First-principles data

crystal; symmetry; theory; g(EF) [per eV per atom]
V3C; Pnma, #62; r2SCAN; 0.80